Computed values

At the r²SCAN level, cubic intermetallic Fe₇Pt (Im-3m) shows a density of states within about 0.4 eV of the Fermi level of 0.522 states/eV per atom, a spin polarisation near the Fermi level of -51.11 % and a largest spin moment on one atom of 2.949 μB.
At the rev-vdW-DF2 level, Pb substituting for As (site 2 of 3) in Sr2PtCu3As4 (P-4m2) (25% Pb) shows a density of states within about 0.4 eV of the Fermi level of 0.346 states/eV per atom.
At the TM level, orthorhombic ruthenium palladium iridium silicide RuPd₃Ir₂Si₃ (Amm2) shows a density of states within about 0.4 eV of the Fermi level of 0.667 states/eV per atom.
According to r²SCAN, rhombohedral cobalt gallium vanadium selenide Co₃GaVSe₈ (R3m) has a density of states within about 0.4 eV of the Fermi level of 0.406 states/eV per atom.
According to GGA-PBEsol, Zr substituting for Gd in GdNiAl (P-62m) (1 in 9) has a density of states within about 0.4 eV of the Fermi level of 0.736 states/eV per atom, a spin polarisation near the Fermi level of 0.32 %, a net spin moment of the cell of 57.23 μB and a largest spin moment on one atom of 7.000 μB.
According to HISS, monoclinic intermetallic FePtNi₁₀ (C2/m) (-0.8% strain applied along the [010] axis) has a density of states within about 0.4 eV of the Fermi level of 0.183 states/eV per atom, a spin polarisation near the Fermi level of 5.44 %, a largest spin moment on one atom of 3.489 μB, an energy relative to the unstrained cell of 0.238 meV/atom and a uniaxial stress, positive in tension of -0.949 GPa.
At the optPBE-vdW level, neutral V_Ge (5-fold site) in tetragonal strontium magnesium rhodium germanide Sr₂MgRh₄Ge₃ (P-4m2) (30-atom simulation cell) shows a density of states within about 0.4 eV of the Fermi level of 0.427 states/eV per atom.
According to GGA-PBEsol, La_Sr in monoclinic intermetallic SrPt₂In₂ (P2₁/m) (25% La doping) has a density of states within about 0.4 eV of the Fermi level of 0.488 states/eV per atom.
At the GGA-PBEsol level, triclinic tungsten molybdenum nitride W₂MoN₃ (P1) shows a density of states within about 0.4 eV of the Fermi level of 0.530 states/eV per atom.
According to HISS, a neutral Cr vacancy in YMnCrSi2 (I-4m2) (25-atom cell) has a density of states within about 0.4 eV of the Fermi level of 0.241 states/eV per atom, a spin polarisation near the Fermi level of -0.11 %, a net spin moment of the cell of 4.428 μB and a largest spin moment on one atom of 4.066 μB.
According to r²SCAN, Au_Pd (next to 4 Pd and 8 Pt) in monoclinic intermetallic IrPt₄Pd₃ (C2/m) (sublattice concentration 1/12) has a density of states within about 0.4 eV of the Fermi level of 1.359 states/eV per atom.
According to SG4, Ni_Ag (6-fold site) in hexagonal intermetallic MgLaAg (P-62m) (sublattice concentration 1/9) has a density of states within about 0.4 eV of the Fermi level of 0.986 states/eV per atom.
At the vdW-DF2 level, monoclinic barium oxide BaO₆ (C2/c) shows a density of states within about 0.4 eV of the Fermi level of 0.695 states/eV per atom.
At the GGA-PBEsol level, cubic Ti₂C shows a density of states within about 0.4 eV of the Fermi level of 0.528 states/eV per atom.
At the GGA-PBEsol level, BeAg2SnTe4 (I-42m) shows a density of states within about 0.4 eV of the Fermi level of 0.274 states/eV per atom, a shear modulus (Hill average) of 16.03 GPa, a Young's modulus (Hill average) of 43.34 GPa, an elastic constant C11 of 60.36 GPa, an elastic constant C12 of 41.92 GPa and an elastic constant C13 of 42.17 GPa.
According to r2SCAN+SOC, Ru_Co in L21 AlFeCo₂ (25% Ru doping) has a density of states within about 0.4 eV of the Fermi level of 0.449 states/eV per atom, a net spin moment of the cell of 9.401 μB, a largest spin moment on one atom of 2.971 μB and a largest orbital moment on one atom, in size of 0.046 μB.
According to AM05, Hf3Zr3CN5 (Pmm2) has a density of states within about 0.4 eV of the Fermi level of 0.267 states/eV per atom.
According to r2SCAN+SOC, neutral V_Nb (site 2 of 3) in rhombohedral intermetallic Nb₃Mo₄ (R3m) (28-atom simulation cell) has a density of states within about 0.4 eV of the Fermi level of 0.669 states/eV per atom.
At the GGA-PBEsol level, Ti2TaW5 (C2/m) shows a density of states within about 0.4 eV of the Fermi level of 0.882 states/eV per atom, a shear modulus (Hill average) of 79.54 GPa, a Young's modulus (Hill average) of 215.5 GPa, a highest zone-centre vibration of the computed cell of 294.8 cm⁻¹, an energy of mixing from TiW3 and TiTa3 in the Immm structure of 6.511 meV/atom and a Poisson's ratio (Hill average) of 0.354.
According to DFT-LDA, rhombohedral intermetallic V₄Cr (R-3m) has a density of states within about 0.4 eV of the Fermi level of 1.336 states/eV per atom.
According to TASK, Au_Co in CoPdO₂ delafossite (sublattice concentration 1/7) has a density of states within about 0.4 eV of the Fermi level of 0.381 states/eV per atom.
At the GGA-PBEsol level, a neutral In vacancy in BaAg3In4 (P4/mmm) (32-atom cell) shows a density of states within about 0.4 eV of the Fermi level of 0.443 states/eV per atom.
According to HSE, rhombohedral strontium molybdenum carbide SrMo₈C₉ (R3m) (distant pair) has a density of states within about 0.4 eV of the Fermi level of 0.357 states/eV per atom.
According to PBEsol+SOC, hexagonal iron telluride FeTe (P6₃/mmc) has a density of states within about 0.4 eV of the Fermi level of 1.097 states/eV per atom, a largest spin moment on one atom of 2.340 μB and a largest orbital moment on one atom, in size of 0.077 μB. In the lab, FeTe (P4/nmm) shows an ordered moment of 2.3 μB (for Fe, approximate).
At the GGA-PBEsol level, Cd_In in hexagonal niobium indium gallium boride Nb₄InGaB₂ (P-6m2) (sublattice concentration 1/4) shows a density of states within about 0.4 eV of the Fermi level of 0.358 states/eV per atom.
According to GGA-PBEsol, Mn_Ti in cubic titanium cobalt germanide Ti₄Co₇Ge₆ (Im-3m) (sublattice concentration 1/8) has a density of states within about 0.4 eV of the Fermi level of 0.664 states/eV per atom, a spin polarisation near the Fermi level of 4.01 %, a net spin moment of the cell of 4.368 μB and a largest spin moment on one atom of 3.473 μB.
At the LAK level, orthorhombic tantalum nickel silicide TaNi₂Si₂ (Fmmm) shows a density of states within about 0.4 eV of the Fermi level of 0.477 states/eV per atom.
At the DFT-LDA level, Pt3Cu2Al10 (I4/mmm) shows a density of states within about 0.4 eV of the Fermi level of 0.358 states/eV per atom.
At the DFT-LDA level, monoclinic SnGe₅P₆ (Cm) (P = 1.5 GPa) shows a density of states within about 0.4 eV of the Fermi level of 0.091 states/eV per atom.
According to r2SCAN+SOC, monoclinic BiSc₆As₂Se₃ (C2/m) has a density of states within about 0.4 eV of the Fermi level of 0.451 states/eV per atom.
According to r²SCAN, hexagonal tantalum molybdenum carbide TaMoC₂ (P-6m2) (superlattice with 3/3 periodicity) has a density of states within about 0.4 eV of the Fermi level of 0.479 states/eV per atom.
At the v2-sregTM level, O_C (next to 3 Al and 3 Ti) in rhombohedral aluminum titanium carbide Al₄Ti₃C₆ (R-3m) (16.7% O doping) (remark: doubtful: the average over energy may be far from the value at the Fermi level itself, and can even change the other way) shows a density of states within about 0.4 eV of the Fermi level of 0.290 states/eV per atom.